Calculated properties

Compound, Symmetry, System, Method, Remark, Result
ZrTi2Co9, R-3m, -, r²SCAN, -, DOS at E_F 1.04 per eV per atom
DyCoO3, Pnma, -, r²SCAN+U, -, d_NN(Co–O) 1.91 Å; d_NN(Dy–O) 2.22 Å
2H-WSe2, -, N atom occupying a Se lattice site, HSE, shallow levels aren't counted, max. stable charge state 0 e; lowest stable charge state q_min -1 e
Ga2S2Te, "Cc, monoclinic", uniaxial [100] strain of +3%, HSE, -, frequency of the lowest Γ-point optical mode (negative values denote imaginary frequencies) 54.76 cm-1